Calculated properties

## Li₂FeV(PO₄)₂ (space group P2₁/m, monoclinic)
r2SCAN+U results
total magnetic moment: 0.00 μB per formula unit

## FrEuMnSe3 (space group Cmcm)
r2SCAN+rVV10 results
total magnetic moment: 11.00 μB per formula unit

## ZrPtPb (space group F-43m)
GGA-PBE results
total magnetic moment: 0.00 μB per formula unit

## Cr2Ir (space group Fd-3m)
r²SCAN results
total magnetic moment: 0.00 μB per formula unit

## PdHf₂O₆ (space group P4₂/mnm, tetragonal)
r²SCAN results
total magnetic moment: 0.00 μB per formula unit

## AlP2 (space group Pa-3)
r²SCAN results
total magnetic moment: 0.00 μB per formula unit

## TiAuIn (space group F-43m)
r²SCAN results
total magnetic moment: 0.00 μB per formula unit

## CsRb₂LuTa₂O₈ (space group P3̄m1, trigonal)
r²SCAN results
total magnetic moment: 0.00 μB per formula unit